DFT results

r2SCAN predicts that Ni9Al8Si8 (space group F-43m) has a density ρ of 4.84 g/cm³, a ΔE vs. competing phases of 16 meV atom⁻¹, a cohesive energy of 4.85 eV/atom and a DOS at the Fermi level of 0.35 per eV per atom.

r2SCAN+U gives triclinic MnIn2F6 (space group P-1, No. 2) (evaluated at temperature T = 300 K) a force from third-order IFCs as % of that from second-order IFCs at classical thermal displacements of 22, a four-phonon percentage of the total scattering rate of heat-carrying phonons of 12 and a wave-like tunneling share of κ_L in percent of 25.

r2SCAN+rVV10 gives monoclinic ZnSb2F8 (space group C2/m, No. 12) a b-axis hole effective mass of 0.88 m0, a hole mass m_h at 14 degrees from [101] of 5.6 m0 and a hole mass m_h at 19 degrees from [10−1] of 6.0 m0.

r2SCAN+rVV10 predicts that a film of hexagonal AlB2 (10-11) on tetragonal AgLaOS (102) (remark: this method failed a lab check: work of separation) has a work of interfacial separation of 1.43 J m⁻².